DFT results

Compound & Space group & Theory & Result \\
\hline
Cd2ZnS2Te & Imm2 & r2SCAN+D4 & unit-cell volume (12 atoms) 312.1 Å³ \\
Co3Al & Pm-3m & HSE06 & cell volume 47.71 Å³; number of atoms in the cell 4; volume per atom 11.93 Å³ \\
V7O8 & I-42m, #121 & r2SCAN+U & unit cell volume (30 atoms) 307.8 Å³; volume per atom 10.26 Å³ \\
PbCdS2 & R3m & LDA & volume of the conventional unit cell (hexagonal axes) 339.4 Å³; number of atoms in the cell 12; volume per atom 28.28 Å³ \\
MgZnCo4S8 & F-43m, #216 & CHGNet 0.3.0 (machine-learned potential) & cell volume 913.7 Å³; number of atoms in the cell 56 \\
C10H16Br2N2O2S & P-1, #2 & r2SCAN+rVV10 & unit cell volume (Z = 2) 647.5 Å³ \\
chalcopyrite BeSiAs2 & I-42d & PET-OMat-S (machine-learned potential) & unit cell volume 310.0 Å³; number of atoms in the cell 16 \\
SrNiSi2 & R-3m & HISS & volume of the conventional unit cell (hexagonal axes) 225.6 Å³; number of formula units Z 3 \\